Simulation summary

ScSbSe (space group P4/nmm, no. 129), Ge at infinite dilution | r2SCAN meta-GGA (remark: it replaces Se) | dissolution enthalpy under solute-saturated conditions 0.25 eV | change in volume on solute incorporation 0.7 Å³ per solute atom
PtNi3Si4 (space group P21/m, no. 11), Y at infinite dilution | r2SCAN meta-GGA (remark: it replaces Si) | dissolution enthalpy under solute-saturated conditions 3.20 eV | change in volume on solute incorporation 12.8 Å³ per solute atom
CoMnP (space group Pnma, no. 62), Hf at infinite dilution | r2SCAN meta-GGA (remark: it replaces Mn) | dissolution enthalpy under solute-saturated conditions 0.77 eV | change in volume on solute incorporation 9.2 Å³ per solute atom | magnetic moment of the solute atom -0.1 μ_B
lanthanum aluminum germanide (space group I41md, no. 109), Ga at infinite dilution | r2SCAN meta-GGA (remark: it replaces Ge) | dissolution enthalpy under solute-saturated conditions -0.21 eV | change in volume on solute incorporation 2.4 Å³ per solute atom
D022 titanium trialuminide (space group I4/mmm, no. 139), Ni at infinite dilution | r2SCAN meta-GGA (remark: it replaces Ti) | dissolution enthalpy under solute-saturated conditions 1.23 eV | change in volume on solute incorporation -6.2 Å³ per solute atom
Ti4C3N (space group Pm-3m), dilute O solute on N's site | r2SCAN meta-GGA | dissolution enthalpy under solute-saturated conditions 0.04 eV | change in volume on solute incorporation 0.6 Å³ per solute atom
theta-TaN (space group P-6m2), dilute Si solute | r2SCAN meta-GGA (remark: it replaces Ta) | dissolution enthalpy under solute-saturated conditions 4.15 eV
AlB2-type scandium diboride, Al at infinite dilution | r2SCAN meta-GGA (remark: it replaces Sc) | dissolution enthalpy under solute-saturated conditions 0.58 eV | change in volume on solute incorporation -5.0 Å³ per solute atom
Fe3C-type Pd3Si, Cu at infinite dilution | r2SCAN meta-GGA (remark: it replaces Si) | dissolution enthalpy under solute-saturated conditions 0.37 eV | change in volume on solute incorporation -0.2 Å³ per solute atom
Sb8Te9 (space group R-3m, no. 166), Al at infinite dilution | r2SCAN+rVV10 (remark: it replaces Sb) | dissolution enthalpy under solute-saturated conditions 0.36 eV | change in volume on solute incorporation -9.8 Å³ per solute atom
Fe2Sc3Si3 (space group Cmcm, no. 63), Hf at infinite dilution | r2SCAN meta-GGA (remark: it replaces Sc) | dissolution enthalpy under solute-saturated conditions 0.24 eV | change in volume on solute incorporation -2.4 Å³ per solute atom
B2 nickel monoaluminide, In at infinite dilution | r2SCAN meta-GGA (remark: it replaces Al) | dissolution enthalpy under solute-saturated conditions 0.71 eV | change in volume on solute incorporation 7.3 Å³ per solute atom